Simulation summary

[DFT-r2SCAN] Fe₁₃Si₃ (space group Pm-3m, cubic): net spin moment = 1.95 μB per atom
[r2SCAN+rVV10] Na2LiAlP2 (space group Cmce): net spin moment = 0.00 μB per atom